crystal & symmetry & method & result \\
\hline
YNiBi & P4/nmm & r2SCAN+rVV10 & unit-cell volume (Z = 2) 132.1 Å³ \\
Ti7Ta(CO3)16 & P-1 & DFT-r2SCAN & unit-cell volume 853.9 Å³; number of formula units Z 1 \\
TaNbN2 & P-6 & PET-OMAD-S (machine-learned potential) & unit cell volume 135.5 Å³; number of atoms in the cell 12 \\
CdMg2ZnS4 & C2 & DFT-r2SCAN & volume of the unit cell 359.1 Å³; number of atoms in the cell 16 \\